DFT-r2SCAN run on tolbachite (copper(II) chloride) finished: unit cell volume = 137.2 Å³, number of formula units Z = 2
DFT-r2SCAN run on C11b Hf₂Cu finished: unit cell volume (Z = 2) = 110.7 Å³
DFT-PBEsol run on Sn₄Te₅S (C2/m, No. 12) finished: unit cell volume (20 atoms) = 589.1 Å³
SCAN run on CuNiGaAl (P4mm) finished: unit cell volume = 48.69 Å³, number of atoms in the cell = 4